First-principles data

Crystal  Symmetry  Method  Result
CoCrV4  P4/mmm  r2SCAN+rVV10  unit cell volume (6 atoms) 73.16 Å³
niobium subcarbide  P-3m1  DFT (PBEsol)  volume of the conventional unit cell (Z = 1) 41.43 Å³
Al5AsN3P  Imm2  DFT (PBEsol)  volume of the unit cell (Z = 2) 281.5 Å³
MgPbSSe  P4/mmm  hybrid DFT (HSE06)  volume of the unit cell 97.07 Å³; number of atoms in the cell 4
Ge3LaMn  P6_3/mmc  DFT (PBE)  unit cell volume (10 atoms) 192.9 Å³
AgAl6  R-3  EAM (force field)  unit cell volume (hexagonal axes) 349.9 Å³; number of formula units Z 3
Al6LaNdTh  P-6m2  DFT (r2SCAN)  unit-cell volume (Z = 1) 218.8 Å³
Ba2O7Ta2  Cmcm  DFT (r2SCAN)  unit-cell volume 651.2 Å³; number of formula units Z 4
β-MgPd3  -  DFT (PBEsol)  volume of the unit cell (Z = 1) 59.58 Å³
4H-germanium  P6_3/mmc  CHGNet 0.3.0 (machine-learned potential)  unit cell volume (8 atoms) 190.8 Å³
BGaP2  P3m1  PBEsol+D3  cell volume V (Z = 1) 62.52 Å³; volume per atom 15.63 Å³
Al2Co6Y3  Im-3m  DFT (r2SCAN)  volume of the conventional unit cell 707.5 Å³; number of formula units Z 4; volume per atom 16.08 Å³
N3Nb3Zr  Pm-3m  DFT (PBEsol)  volume of the conventional unit cell (7 atoms) 84.70 Å³
Al5As5InSb  Cm  DFT (r2SCAN)  unit cell volume 612.6 Å³; number of atoms in the cell 24; volume per atom 25.53 Å³
Al2CoMo  P4/mmm  DFT (PBE)  volume of the conventional unit cell 53.84 Å³; number of atoms in the cell 4; volume per atom 13.46 Å³
Al2Cu3O18Se6  P2_1/c  DFT (r2SCAN)  cell volume (58 atoms) 741.2 Å³
AlAs4GaIn2  Pm  PBEsol+D3  volume of the unit cell 202.8 Å³; number of formula units Z 1
N3TaV2  P4/mmm  DFT (PBEsol)  unit cell volume 64.98 Å³; number of formula units Z 1
ordered In0.6Al0.4As  R3m  PET-OMat-S (machine-learned potential)  cell volume V (hexagonal axes, 30 atoms) 812.9 Å³
L12 Pt3Sc  -  revTPSS  unit cell volume (4 atoms) 61.84 Å³; volume per atom 15.46 Å³
Nb2O10TiU  Fddd  DFT (r2SCAN)  volume of the conventional unit cell 1527 Å³; number of formula units Z 8
Zn6SSe5  R3  r2SCAN+D3(BJ)  cell volume V (hexagonal axes) 786.0 Å³; number of atoms in the cell 36
Ge4O4Se6Si  I-4  DFT (r2SCAN)  unit cell volume (30 atoms) 862.5 Å³; volume per atom 28.75 Å³
Cl6NiPdRb2  Fm-3m  r2SCAN+U  cell volume (40 atoms) 960.0 Å³
KSr2TaO5  Immm  DFT (r2SCAN)  volume of the unit cell 284.8 Å³; number of formula units Z 2
Be2F3I  Cm  rVV10  unit cell volume (Z = 2) 227.3 Å³; volume per atom 18.94 Å³
C25H35NO4  P1  r2SCAN+rVV10  unit cell volume 543.4 Å³; number of formula units Z 1
ScNbNi2Sn2  P-4m2  DFT (r2SCAN)  unit cell volume (12 atoms) 219.8 Å³
CaK2Te2  I4_1/acd  r2SCAN+rVV10  cell volume (160 atoms) 6691 Å³
Bi2Cd2NaRb  P4mm  SCAN  unit cell volume 202.7 Å³; number of formula units Z 1; volume per atom 33.78 Å³
ordered GeSe0.2S0.8  C2/m  DFT (r2SCAN)  cell volume V 404.6 Å³; number of atoms in the cell 20
ordered Y2Fe2In0.5Ga0.5  C2/m  DFT-LDA  cell volume V (20 atoms) 374.1 Å³